Computed values

With PBE+D3(BJ), we obtain for NbS$_6$Se$_2$W$_3$ [P3m1, #156] a calculated energy gap of 0.00 eV.
Calculations on AsKZn [P6$_3$/mmc, #194] (+1% [0001] uniaxial strain) with HSE06@PBE yield a calculated energy gap of 1.18 eV.
Calculations on Al$_2$Dy$_3$ [P4$_2$/mnm, #136] (ISPIN = 1) with PBE (remark: 4f levels left out) yield a calculated energy gap of 0.00 eV.
Calculations on STeZn$_2$ [P3m1, #156] (-2% (0001) biaxial strain) with HSE06@PBE yield a calculated energy gap of 1.02 eV. When unstrained ZnS0.5Te0.5 (alloy) is measured, the band gap is 2.36 eV.